{"formula": "Ag3UO4", "sg": "I4/mmm", "xc": "TASK", "net spin moment [μB per atom]": 0.12}
{"formula": "tetragonal ZrO2", "case": "H diffusing interstitially, q=+1", "xc": "RPA+ on r2SCAN's orbitals", "remark": "this method missed its lab check", "activation energy for 3D migration [eV]": 0.37}
{"formula": "Co2Mn3Fe(PO4)6", "sg": "P1", "xc": "r2SCAN+U", "B/G": 3.20, "longitudinal wave velocity [km s⁻¹]": 7.65, "vt [km s⁻¹]": 3.60, "average sound velocity [km s⁻¹]": 4.05, "Debye temperature [K]": 531, "κ_min [W/m·K]": 1.6}
{"formula": "CuRuF6", "sg": "P-1", "case": "evaluated at temperature T = 600 K", "xc": "r²SCAN", "heat-carrier mean free path (median) [nm]": 7.7, "median group velocity of heat-carrying phonons [km s⁻¹]": 2.7, "median τ of heat-carrying phonons [ps]": 2.7}